Computed values

TaLi<sub>6</sub>RbO<sub>6</sub> (No. 166) | DFT-r2SCAN | 11 component of the elastic stiffness tensor in Voigt notation: 186 GPa | 12 component of the elastic stiffness tensor in Voigt notation: 70.1 GPa | 13 component of the elastic stiffness tensor in Voigt notation: 44.7 GPa | 33 component of the elastic stiffness tensor in Voigt notation: 228 GPa | 44 component of the elastic stiffness tensor in Voigt notation: 63.7 GPa | 14 component of the elastic stiffness tensor in Voigt notation: 16.9 GPa
BeF<sub>2</sub> (10-10)/BeSe (110) | r2SCAN+rVV10 | work of interfacial separation: 1.13 J/m^2 | shortest nearest-neighbor distance across the interface: 1.54 Å | interfacial dipole: 0.24 eV
ScTe (P63/mmc) | r2SCAN, from the Fermi surface | directionally averaged Drude plasma energy: 2.30 eV
Hf<sub>2</sub>PbCaO<sub>6</sub> (No. 44), +2% equibiaxial strain in (100) | DFT-PBEsol | lowest q = 0 optical phonon frequency ν<sub>opt</sub> (minus sign if imaginary): -42.60 cm⁻¹ | mean clamped-ion dielectric constant: 5.446 | directionally averaged long-wavelength refractive index: 2.334